First-principles data

According to PBE+U, tetragonal Sr₃FeVO₇ [I4mm, No. 107] has a unit cell volume (24 atoms) of 317.3 Å³. According to SevenNet-0 (machine-learned potential), SrCdCu4O6 [Pmm2] has a unit cell volume (Z = 1) of 157.4 Å³. According to GGA-PBEsol, W [Im-3m] has a cell volume V (2 atoms) of 31.45 Å³. According to r²SCAN, monoclinic Mg₃Hf₂TaN₆ [C2/m, No. 12] has a cell volume V (24 atoms) of 261.6 Å³. According to PET-MAD-S 1.6+D3(BJ) (machine-learned potential), Mg4Cl3FAt4 [I-42m] has a volume of the unit cell of 656.6 Å³, a number of atoms in the cell of 24 and a volume per atom of 27.36 Å³. According to r²SCAN, orthorhombic cadmium thioaluminate [Pnma, No. 62] has a conventional cell volume (28 atoms) of 638.1 Å³. At the r²SCAN level, rhombohedral PuCdPN [R3̄m, No. 166] shows a cell volume (hexagonal axes) of 446.6 Å³, a number of formula units Z of 6 and a volume per atom of 18.61 Å³. At the SevenNet-0 (machine-learned potential) level, cubic TiRhCoGa [F4̄3m, No. 216] (remark: not the ground state) shows a conventional cell volume (Z = 4) of 218.9 Å³.